Simulation summary

1. CsKNi3As3 in Amm2: r2SCAN+rVV10 density 5.26 g/cm³, cohesive energy 3.61 eV/atom, states at Fermi level 0.60 per eV per atom
2. Nb2BaKO6 in #123: DFT (PBE) energy of formation -2.71 eV/atom
3. RhGaZn3O6 in #160: r2SCAN meta-GGA energy of formation -1.57 eV/atom
4. TiRhNi2O6 in #146: r2SCAN+U density 5.99 g/cm³, energy above competing phases 61 meV/atom, states at Fermi level 0.35 per eV per atom
5. B2 LaMg: DFT (PBEsol) bulk modulus 37 GPa
6. orthorhombic FeS2, ε_[001] = +3%, uniaxial: GW (G₀W₀@PBE) calculated band gap 0.64 eV
7. half-Heusler PtHfGe in #216: DFT (PBE) (remark: doubtful) mean electronic relative permittivity 17.66, long-wavelength refractive index (mean over directions) 4.203
8. Zn4PbCl12 in #149: rev-vdW-DF2 net moment 0.00 μB/atom
9. Hg3SeS3 in #1: HSE06 hybrid DFT calculated band gap 1.50 eV
10. K2HfB2O6 in #164: r2SCAN meta-GGA density 4.08 g/cm³
11. Y2Ni2Sn in P4/mbm, no spin: r2SCAN meta-GGA density 6.95 g/cm³, cohesive energy 4.73 eV/atom, states at Fermi level 0.52 per eV per atom
12. Ni2La2I in #12: r2SCAN meta-GGA energy of formation -0.70 eV/atom
13. NiLaGe in #187, element: Ni: r2SCAN meta-GGA mean screening shift of Ni 2p3/2 -0.18 eV
14. AuGaCl4 in Cmcm: r2SCAN+rVV10 energy of formation -0.96 eV/atom
15. TlIO3 in #160: r2SCAN, for one domain at 0 K size of the longitudinal piezoelectric coefficient d along c 58.2 pC/N
16. FeAsS in P21/c, +6.75% shear strain between [100] and [010]: DFT (PBEsol) energy relative to the unstrained cell 27.81 meV/atom, shear stress 9.421 GPa
17. CaF2-type NiSi2(110) slab, 9.6 Å thick film: PET-OMat-S (machine-learned potential) surface energy 1.13 J/m2
18. CsCl-type AgLi, (110) in-plane biaxial strain of -1%: DFT (PBEsol) lowest optical phonon at the zone centre (negative if imaginary) 335.8 cm⁻¹, electron-phonon coupling constant λ 0.390, electrons' mean free path at 300 K 14.83 nm
19. GaHgLi2 in #216: r2SCAN meta-GGA density 7.25 g/cm³, energy above competing phases 14 meV/atom, cohesive energy 1.98 eV/atom, states at Fermi level 0.23 per eV per atom
20. GaCuSi2As4 in #7: r2SCAN meta-GGA volume 21.0 Å³/atom
21. WTiAg2O6 in #146: PET-OMAD-S (machine-learned potential) lowest optical phonon at the zone centre (negative if imaginary) 72.07 cm⁻¹
22. MgCaSe2 in #166: r2SCAN meta-GGA density 3.98 g/cm³, energy above competing phases 27 meV/atom, cohesive energy 4.08 eV/atom
23. TaIrSr2O6 in #14: r2SCAN, of the electrons alone, at long wavelengths refractive index 2.393, birefringence 0.007
24. MgLu2S4 in #62: the Bethe-Salpeter equation (on r2SCAN's bands) binding energy of the lowest singlet exciton by the Bethe-Salpeter equation 0.211 eV, separation of the lowest singlet from the first that isn't dark 54 meV, height of the lowest singlet exciton above the lowest triplet 7.9 meV